{"formula": "(103) Rh2NdSi2 surface", "sg": "I4/mmm", "case": "terminated by Rh over Si", "xc": "r²SCAN", "work function [eV]": 3.94}
{"formula": "CrAlO4", "sg": "Cmmm", "xc": "r2SCAN+U", "field gradient Vzz (Al) [×10²¹ V/m²]": -0.43, "field gradient's asymmetry (Al)": 0.06, "quadrupole coupling size (Al) [MHz]": 1.54, "highest NQR line (Al) [MHz]": 0.462, "field gradient Vzz (Cr) [×10²¹ V/m²]": 3.26, "field gradient's asymmetry (Cr)": 0.49}